According to r²SCAN+U, HfTi2O5 in Cc has a volume of the conventional unit cell of 1787 Å³, a number of formula units Z of 20 and a volume per atom of 11.17 Å³.

According to GGA-PBE, rhombohedral bismuth has a volume of the conventional unit cell (hexagonal axes, 6 atoms) of 221.0 Å³.

According to PBE+D3, Ga3AlP4 in Amm2 (remark: doubtful: the cell isn't fully relaxed) has a volume of the conventional unit cell of 330.0 Å³, a number of atoms in the cell of 16 and a volume per atom of 20.62 Å³.

According to AM05, NaAlSi in P-6m2 has a volume of the conventional unit cell (3 atoms) of 71.07 Å³.

According to r²SCAN+rVV10, rhombohedral Sn$_2$ZrHfO$_6$ in R3 has a volume of the conventional unit cell (hexagonal axes) of 513.6 Å³ and a number of formula units Z of 3.

At the SevenNet-l3i5 (machine-learned potential) level, tetragonal SnHfO$_4$ in P$\bar{4}$m2 shows a volume of the conventional unit cell of 70.11 Å³ and a number of formula units Z of 1.

According to optB86b-vdW, monoclinic boron carbide (B$_4$C) in Cm has a volume of the conventional unit cell of 217.8 Å³, a number of formula units Z of 6 and a volume per atom of 7.260 Å³.

At the r²SCAN+rVV10 level, hexagonal Pt$_2$CaB in P6$_2$22 shows a volume of the conventional unit cell of 193.0 Å³ and a number of atoms in the cell of 12.

According to PET-OMAD-S (machine-learned potential), tetragonal ZrHf$_3$Ge$_4$Sb$_4$ in I4mm has a volume of the conventional unit cell of 487.3 Å³ and a number of formula units Z of 2.

At the r²SCAN+rVV10 level, monoclinic RuLa$_2$ in C2/m shows a volume of the conventional unit cell (12 atoms) of 361.2 Å³ and a volume per atom of 30.10 Å³.

At the LDA+SOC level, MgHgS2 in Pmn21 shows a volume of the conventional unit cell of 183.8 Å³ and a number of formula units Z of 2.

According to GGA-PBEsol, tetragonal NbYS$_4$ in I4$_1$/a has a volume of the conventional unit cell of 527.1 Å³, a number of formula units Z of 4 and a volume per atom of 21.96 Å³.

At the Stillinger-Weber (force field) level, orthorhombic Zn₃SSeTe in Imm2 shows a volume of the conventional unit cell of 286.1 Å³ and a number of atoms in the cell of 12.

According to GGA-PBEsol, monoclinic Mo$_4$Ta$_2$C$_3$ in Cm has a volume of the conventional unit cell (Z = 2) of 228.9 Å³.

At the PET-OMAD-S (machine-learned potential) level, monoclinic Sn$_2$Cu$_3$ in C2/m shows a volume of the conventional unit cell (Z = 2) of 164.9 Å³ and a volume per atom of 16.49 Å³.

At the r²SCAN level, tetragonal LiGe in I4mm shows a volume of the conventional unit cell of 67.88 Å³ and a number of formula units Z of 2.

At the GGA-PBEsol level, orthorhombic ordered GaP$_{0.25}$As$_{0.75}$ in Amm2 shows a volume of the conventional unit cell of 351.8 Å³ and a number of atoms in the cell of 16.

According to r²SCAN, monoclinic Sn$_3$Mn$_2$O$_8$ in C2/m has a volume of the conventional unit cell (26 atoms) of 336.3 Å³.

At the r²SCAN+rVV10 level, monoclinic TaMgLiO$_3$ in Cm shows a volume of the conventional unit cell (24 atoms) of 227.3 Å³ and a volume per atom of 9.470 Å³.

At the PET-OMat-S (machine-learned potential) level, USn in P4/mmm (remark: doubtful: it relaxed to a cell whose proportions differ from the given one's by over 8%) shows a volume of the conventional unit cell of 49.92 Å³ and a number of atoms in the cell of 2.

According to LAK, tetragonal Al$_2$ZnV in I$\bar{4}$m2 has a volume of the conventional unit cell of 116.1 Å³ and a number of formula units Z of 2.

According to r²SCAN, monoclinic Zn$_3$Sb$_2$O$_6$ in P2$_1$/c has a volume of the conventional unit cell (44 atoms) of 715.2 Å³.

At the DFT-LDA level, trigonal Mn$_2$SrSb$_2$ in P$\bar{3}$m1 (remark: not the ground state; doubtful) shows a volume of the conventional unit cell (5 atoms) of 114.4 Å³.

At the GGA-PBEsol level, tetragonal SnGe$_2$SiSe$_8$ in P$\bar{4}$ shows a volume of the conventional unit cell (12 atoms) of 329.8 Å³.